First-principles data

| Crystal | Space group | Case | Functional | Remark | Result |
|---|---|---|---|---|---|
| scandium(III) telluride | C2/m, #12 | p-type conduction | HSE06 with spin–orbit coupling | - | Seebeck coefficient α for a doping density of 1e+18/cm³ at 300 K 343 uV/K; Seebeck coefficient α for a doping density of 1e+19/cm³ at 300 K 175 uV/K; Seebeck coefficient α for a doping density of 1e+20/cm³ at 300 K 54 uV/K |
| Ge3Nb3N4O6 | Amm2, #38 | - | DFT (PBEsol) | - | heat of formation -1.38 eV/atom |
| Pb3ZrTi2O9 | Cm, #8 | p-type conduction | HSE06 with spin–orbit coupling | - | Seebeck coefficient α for a doping density of 1e+18/cm³ at 600 K 581 uV/K; Seebeck coefficient α for a doping density of 1e+19/cm³ at 600 K 383 uV/K; Seebeck coefficient α for a doping density of 1e+20/cm³ at 600 K 194 uV/K; Seebeck coefficient α for a doping density of 1e+21/cm³ at 600 K 52 uV/K |
| YCrGa5 | P4/mmm, #123 | - | DFT (r2SCAN) | - | modulus of elasticity in shear 49.1 GPa; E 121 GPa; Poisson's coefficient ν 0.23; density 6.33 g/cc; bulk modulus under hydrostatic loading 75.4 GPa; universal anisotropy index (5G_V/G_R + K_V/K_R − 6) 0.47 |
| ZrTiIr | Imma | +1% biaxial strain in the (001) plane, other dimensions held | DFT (r2SCAN) | - | average nearest-neighbor distance ⟨d_NN⟩ 2.738 angstrom; min. Ir–1NN distance 2.632 angstrom; maximum first-shell bond length around iridium 3.195 angstrom |
| (NH4)2Zn2P6O18·8H2O | P-1, #2 | - | r2SCAN+rVV10 | - | modulus of elasticity in shear 16.7 GPa; E 43.9 GPa; Poisson's coefficient ν 0.31; density 2.34 g/cc; bulk modulus under hydrostatic loading 39.0 GPa; universal anisotropy index (5G_V/G_R + K_V/K_R − 6) 1.1 |
| Y2PdAl8 | P4/mmm | - | DFT (r2SCAN) | metallic, and in good metals electrons carry most of the heat | Pugh ratio (K/G) 1.32; v_l 6.67 km/s; transverse sound velocity 4.10 km/s; average speed of sound 4.52 km/s; characteristic Debye temperature Θ 509 K; lower limit of lattice thermal conductivity 1.2 W/m-K |
| MnNbF6 | P-1, #2 | - | r2SCAN+U | - | largest sphere-integrated spin magnetisation 4.25 Bohr magnetons |